Simulation summary

TlNbOBr4 in C2
functional: HSE06+SOC
σ/τ (undoped, 900 K): 0.00020 ×10¹⁸ per Ω m s

Zn3YN3 in P6_3/mmc
functional: r2SCAN+SOC
remark: The undoped crystal's own electrons and holes change the coefficient by 10 μV/K or more up to 10¹⁸ per cm³ at 900 K, and the second set's often at heavier doping and lower temperature too. Those values hang on the gap, and on giving electrons and holes the same relaxation time. r2SCAN usually makes a gap too narrow. HSE06 gives these bands a gap of 1.84 eV
relaxation-time-normalized electrical conductivity of the undoped crystal parallel to the a axis at 600 K: 0.00062 ×10¹⁸ per Ω m s
relaxation-time-normalized electrical conductivity of the undoped crystal parallel to the a axis at 900 K: 0.022 ×10¹⁸ per Ω m s
intrinsic c-axis conductivity normalised by the relaxation time τ at 600 K: 0.00045 ×10¹⁸ per Ω m s
intrinsic c-axis conductivity normalised by the relaxation time τ at 900 K: 0.017 ×10¹⁸ per Ω m s

PtHfGe in Pnma
functional: r2SCAN+SOC
remark: The undoped crystal's own electrons and holes change the coefficient by 10 μV/K or more up to 10²⁰ per cm³ at 300 K, up to 10²¹ at 600 K and up to 10²¹ at 900 K, and the second set's often at heavier doping and lower temperature too. Those values, of which some even have their sign reversed, hang on the overlap, and on giving electrons and holes the same relaxation time. HSE06 gives these bands no gap
σ/τ (undoped, 300 K): 13 ×10¹⁸ per Ω m s
σ/τ (undoped, 600 K): 18 ×10¹⁸ per Ω m s
σ/τ (undoped, 900 K): 24 ×10¹⁸ per Ω m s

CdYb2Sb2 in Cmc2_1
functional: r2SCAN+SOC
remark: The undoped crystal's own electrons and holes change the coefficient by 10 μV/K or more up to 10²¹ per cm³ at 300 K, up to 10²¹ at 600 K and up to 10²¹ at 900 K, and the second set's often at heavier doping and lower temperature too. Those values, of which some even have their sign reversed, hang on the overlap, and on giving electrons and holes the same relaxation time. r2SCAN can close a real gap. HSE06 gives these bands no gap; The holes are so heavy that they may hop rather than move in bands, which the calculation assumes
σ/τ (undoped, 300 K): 19 ×10¹⁸ per Ω m s
σ/τ (undoped, 600 K): 37 ×10¹⁸ per Ω m s
σ/τ (undoped, 900 K): 53 ×10¹⁸ per Ω m s

NbBr4 in C2/m
functional: HSE06+SOC
largest principal value of the undoped σ/τ tensor at 900 K: 0.00024 ×10¹⁸ per Ω m s
undoped electrical conductivity over relaxation time along the second principal axis at 900 K: 0.00022 ×10¹⁸ per Ω m s
smallest principal value of intrinsic σ/τ at 900 K: 0.00011 ×10¹⁸ per Ω m s

Bi2TeS5 in Cmcm
functional: r2SCAN+SOC
remark: The undoped crystal's own electrons and holes change the coefficient by 10 μV/K or more up to 10¹⁹ per cm³ at 600 K and up to 10²⁰ at 900 K, and the second set's often at heavier doping and lower temperature too. Those values, of which some even have their sign reversed, hang on the gap, and on giving electrons and holes the same relaxation time. r2SCAN usually makes a gap too narrow. HSE06 gives these bands a gap of 0.59 eV
intrinsic c-axis conductivity normalised by the relaxation time τ at 300 K: 0.00092 ×10¹⁸ per Ω m s
intrinsic c-axis conductivity normalised by the relaxation time τ at 600 K: 0.094 ×10¹⁸ per Ω m s
intrinsic c-axis conductivity normalised by the relaxation time τ at 900 K: 0.48 ×10¹⁸ per Ω m s

Bi6GeTe10 in R-3m
functional: HSE06+SOC
σ/τ (undoped, 300 K): 0.39 ×10¹⁸ per Ω m s
σ/τ (undoped, 600 K): 1.8 ×10¹⁸ per Ω m s
σ/τ (undoped, 900 K): 4.0 ×10¹⁸ per Ω m s

SnSr2Te3 in Immm
functional: HSE06+SOC
relaxation-time-normalized electrical conductivity of the undoped crystal parallel to the a axis at 900 K: 0.00020 ×10¹⁸ per Ω m s
intrinsic b-axis conductivity normalised by the relaxation time τ at 900 K: 0.0071 ×10¹⁸ per Ω m s
intrinsic c-axis conductivity normalised by the relaxation time τ at 900 K: 7.7e-05 ×10¹⁸ per Ω m s

SrY2S4 in Cmcm
functional: r2SCAN+SOC
σ/τ (undoped, 900 K): 0.00018 ×10¹⁸ per Ω m s

AgIn3Sb2Te2 in P-4m2
functional: r2SCAN+SOC
remark: The undoped crystal's own electrons and holes change the coefficient by 10 μV/K or more up to 10¹⁹ per cm³ at 300 K, up to 10¹⁹ at 600 K and up to 10²⁰ at 900 K, and the second set's often at heavier doping and lower temperature too. Those values, of which some even have their sign reversed, hang on the gap, and on giving electrons and holes the same relaxation time. r2SCAN usually makes a gap too narrow. HSE06 gives these bands a gap of 0.27 eV
σ/τ (undoped, 300 K): 0.33 ×10¹⁸ per Ω m s
σ/τ (undoped, 600 K): 0.99 ×10¹⁸ per Ω m s
σ/τ (undoped, 900 K): 2.0 ×10¹⁸ per Ω m s

In3Y2LaTe6 in C2/m
functional: r2SCAN+SOC
remark: The undoped crystal's own electrons and holes change the coefficient by 10 μV/K or more up to 10¹⁸ per cm³ at 300 K, up to 10¹⁹ at 600 K and up to 10¹⁹ at 900 K, and the second set's often at heavier doping and lower temperature too. Those values hang on the gap, and on giving electrons and holes the same relaxation time. r2SCAN usually makes a gap too narrow. HSE06 gives these bands a gap of 0.28 eV
largest principal value of the undoped σ/τ tensor at 300 K: 0.084 ×10¹⁸ per Ω m s
largest principal value of the undoped σ/τ tensor at 600 K: 1.1 ×10¹⁸ per Ω m s
largest principal value of the undoped σ/τ tensor at 900 K: 2.9 ×10¹⁸ per Ω m s
undoped electrical conductivity over relaxation time along the second principal axis at 300 K: 0.078 ×10¹⁸ per Ω m s
undoped electrical conductivity over relaxation time along the second principal axis at 600 K: 1.0 ×10¹⁸ per Ω m s
undoped electrical conductivity over relaxation time along the second principal axis at 900 K: 2.8 ×10¹⁸ per Ω m s

GaHgSbTe in R3m
functional: HSE06+SOC
relaxation-time-normalized electrical conductivity of the undoped crystal parallel to the a axis at 300 K: 0.33 ×10¹⁸ per Ω m s
relaxation-time-normalized electrical conductivity of the undoped crystal parallel to the a axis at 600 K: 1.0 ×10¹⁸ per Ω m s
relaxation-time-normalized electrical conductivity of the undoped crystal parallel to the a axis at 900 K: 2.0 ×10¹⁸ per Ω m s
intrinsic c-axis conductivity normalised by the relaxation time τ at 300 K: 0.13 ×10¹⁸ per Ω m s
intrinsic c-axis conductivity normalised by the relaxation time τ at 600 K: 0.49 ×10¹⁸ per Ω m s
intrinsic c-axis conductivity normalised by the relaxation time τ at 900 K: 0.98 ×10¹⁸ per Ω m s